When melt-quenched amorphous Zr0.57Ni0.43 is calculated with DFT-r2SCAN (remark: a learned potential made the glass), the ρ is 7.343 g/cm^3, the average atomic coordination is 12.2, the average bond length is 2.920 angstrom and the formation energy per atom (E_form) is -0.261 eV atom⁻¹. When NbFeCoGa (F-43m) is calculated with DFT-r2SCAN, the mass density is 8.73 g/cm^3, the signed distance to the hull of all other phases (positive above) is 86 meV atom⁻¹, the E_coh is 4.90 eV atom⁻¹ and the density of states at the Fermi level is 0.32 per eV per atom. When Zr4AuIn3 (P4/mmm) is calculated with DFT-r2SCAN, the mass density is 8.86 g/cm^3, the signed distance to the hull of all other phases (positive above) is 28 meV atom⁻¹, the E_coh is 4.62 eV atom⁻¹ and the density of states at the Fermi level is 0.75 per eV per atom. We ran r2SCAN+rVV10 on glassy Ta0.57Zr0.43O2.285 (remark: a learned potential made the glass) and found that its ρ is 6.982 g/cm^3, its modulus of elasticity in tension is 118.023 GPa, its average cation coordination number is 6.076, its average bond length is 2.042 angstrom and its formation energy per atom (E_form) is -3.271 eV atom⁻¹. We ran r2SCAN+rVV10 on glassy Sn0.52In0.38Si0.1O1.81 (remark: a learned potential made the glass) and found that its ρ is 6.30 g/cm^3. When Y4NiGe8 (Pmm2) is calculated with DFT-r2SCAN, the mass density is 6.28 g/cm^3, the signed distance to the hull of all other phases (positive above) is 16 meV atom⁻¹, the E_coh is 4.71 eV atom⁻¹ and the density of states at the Fermi level is 0.31 per eV per atom. We ran DFT-HSE06 on MgBeHg6S8 (F-43m) and found that its mass density is 6.500 g/cm^3, its average nearest-neighbor distance is 2.391 angstrom, its lattice parameter a is 11.51 angstrom, its mean separation ⟨d⟩ between beryllium and its 4 closest neighbors is 2.201 angstrom and its mean separation ⟨d⟩ between magnesium and its 4 closest neighbors is 2.409 angstrom. When hexagonal In1 O1 Sr3 (P63/mmc) is calculated with r2SCAN+rVV10, the mass density is 4.56 g/cm^3. When glassy Ge0.1Sb0.05Te0.19Se0.66 is calculated with r2SCAN+rVV10 (remark: a learned potential made the glass), the ρ is 4.715 g/cm^3, the modulus of elasticity in tension is 16.121 GPa, the average atomic coordination is 2.323, the average bond length is 2.494 angstrom and the formation energy per atom (E_form) is -0.032 eV atom⁻¹. When rhombohedral Al1 C1 La1 O1 (R-3m) is calculated with DFT-HSE06, the mass density is 5.264 g/cm^3, the average nearest-neighbor distance is 2.088 angstrom, the lattice parameter a is 3.658 angstrom, the c-axis lattice parameter is 31.68 angstrom and the avg. NN distance at the La site (6 neighbors) is 2.553 angstrom. When amorphous Al61Si32Hf7 oxide is calculated with r2SCAN+rVV10 (remark: a learned potential made the glass), the ρ is 3.311 g/cm^3, the modulus of elasticity in tension is 116.826 GPa, the average cation coordination number is 4.427, the average bond length is 1.779 angstrom and the formation energy per atom (E_form) is -3.135 eV atom⁻¹. When glassy Si0.64Mg0.14Zn0.14Al0.08O1.68 is calculated with r2SCAN+rVV10 (remark: a learned potential made the glass), the ρ is 2.788 g/cm^3, the modulus of elasticity in tension is 77.633 GPa, the average cation coordination number is 4.071, the average bond length is 1.747 angstrom and the formation energy per atom (E_form) is -2.837 eV atom⁻¹. When Cs (Im-3m) is calculated with DFT-PBEsol, the mass density is 2.034 g/cm^3, the average nearest-neighbor distance is 5.204 angstrom, the lattice parameter a is 6.009 angstrom and the avg. NN distance at the Cs site (8 neighbors) is 5.204 angstrom. Experiment gives it a density of 1.88 g/cm³ (293 K, given as specific gravity) and a = 6.13 Å (bcc). When triclinic Cu2 O24 P6 Sn1 V3 (P1) is calculated with r2SCAN+U, the mass density is 3.62 g/cm^3. When orthorhombic Sb1 Sn3 Te2 (Immm) is calculated with r2SCAN+rVV10, the mass density is 6.70 g/cm^3, the signed distance to the hull of all other phases (positive above) is 23 meV atom⁻¹, the E_coh is 3.20 eV atom⁻¹ and the density of states at the Fermi level is 0.42 per eV per atom. We ran DFT-r2SCAN on monoclinic Cr1 Fe4 Ta4 V3 (P2/m) and found that its mass density is 11.84 g/cm^3, its average nearest-neighbor distance is 2.525 angstrom, its lattice parameter a is 4.773 angstrom, its unit cell dimension b is 5.017 angstrom, its c-axis lattice parameter is 6.748 angstrom and its angle between the a and c axes of the conventional cell is 90.57 degrees. We ran DFT-r2SCAN on rhombohedral Ir3 Ru2 (R-3m) and found that its mass density is 18.57 g/cm^3, its signed distance to the hull of all other phases (positive above) is 34 meV atom⁻¹, its E_coh is 6.79 eV atom⁻¹ and its density of states at the Fermi level is 0.86 per eV per atom. We ran DFT-r2SCAN on monoclinic C1 Ge6 Si5 (Pm) and found that its mass density is 4.144 g/cm^3, its average nearest-neighbor distance is 2.242 angstrom, its lattice parameter a is 6.604 angstrom, its unit cell dimension b is 3.822 angstrom, its c-axis lattice parameter is 9.338 angstrom and its angle between the a and c axes of the conventional cell is 90.15 degrees. We ran r2SCAN+rVV10 on glassy Hf0.89Ta0.11O2.06 (remark: a learned potential made the glass) and found that its ρ is 9.35 g/cm^3. We ran r2SCAN+U+rVV10 on monoclinic Bi1 Cu1 Ni2 O6 (Pc) and found that its mass density is 7.85 g/cm^3 and its signed distance to the hull of all other phases (positive above) is 40 meV atom⁻¹. We ran r2SCAN+rVV10 on In2GeS5 (Imm2) and found that its mass density is 3.92 g/cm^3, its signed distance to the hull of all other phases (positive above) is 68 meV atom⁻¹ and its E_coh is 3.66 eV atom⁻¹. We ran DFT-r2SCAN on orthorhombic Si2 Y5 (Pnma) and found that its mass density is 4.33 g/cm^3, its signed distance to the hull of all other phases (positive above) is 37 meV atom⁻¹, its E_coh is 4.84 eV atom⁻¹ and its density of states at the Fermi level is 0.63 per eV per atom. When NbCuGa (Amm2) is calculated with DFT-r2SCAN, the mass density is 8.72 g/cm^3, the signed distance to the hull of all other phases (positive above) is 52 meV atom⁻¹, the E_coh is 4.65 eV atom⁻¹ and the density of states at the Fermi level is 0.36 per eV per atom. We ran DFT-r2SCAN on cubic Mg1 Rh7 (Fm-3m) and found that its mass density is 11.15 g/cm^3, its signed distance to the hull of all other phases (positive above) is -17 meV atom⁻¹, its E_coh is 5.12 eV atom⁻¹ and its density of states at the Fermi level is 0.98 per eV per atom. We ran r2SCAN+U on triclinic Ge2 Ni1 O7 Si1 (P1) and found that its mass density is 4.95 g/cm^3 and its signed distance to the hull of all other phases (positive above) is 58 meV atom⁻¹. We ran DFT-PBEsol on monoclinic In15 Mn1 S16 Te8 (Cm) and found that its mass density is 4.48 g/cm^3 and its signed distance to the hull of all other phases (positive above) is 65 meV atom⁻¹. When orthorhombic Ba2 In1 P2 (Cmc21) is calculated with r2SCAN+rVV10, the mass density is 4.71 g/cm^3. When tetragonal B1 Ca1 Cs1 N2 (I-4m2) is calculated with DFT-HSE06, the mass density is 2.843 g/cm^3, the average nearest-neighbor distance is 1.907 angstrom, the lattice parameter a is 5.111 angstrom, the c-axis lattice parameter is 9.472 angstrom and the avg. NN distance at the Cs site (4 neighbors) is 2.753 angstrom. We ran r2SCAN+rVV10 on glassy silicon aluminum oxynitride (Al/(Si+Al) = 0.05, N/(N+O) = 0.52) (remark: a learned potential made the glass) and found that its ρ is 2.75 g/cm^3. We ran r2SCAN+rVV10 on glassy Ge0.31Te0.56Se0.13 (remark: a learned potential made the glass) and found that its ρ is 5.247 g/cm^3, its modulus of elasticity in tension is 21.2 GPa, its average atomic coordination is 2.64, its average bond length is 2.619 angstrom and its formation energy per atom (E_form) is 0.0127 eV atom⁻¹. When cubic Os1 Te2 (Pa-3) is calculated with DFT-r2SCAN, the mass density is 11.07 g/cm^3, the E_coh is 4.35 eV atom⁻¹ and the density of states at the Fermi level is 0.015 per eV per atom. When K2MoCl6 (C2/m) is calculated with r2SCAN+U+rVV10, the mass density is 2.75 g/cm^3.